Computed values

PBEsol+DMFT run on Ti₂VSe₆ (#12), 2D sheet, 1-layer finished: γ = 29.124 mJ/(mol K²)
r2SCAN+U run on Sr₂V₂OF₁₀ (#64) finished: E above hull = 8 meV atom⁻¹, N(E_F) = 0.42 per eV per atom, Sommerfeld constant without mass enhancement = 14.8 mJ/(mol K²), ρ = 3.92 g/cm³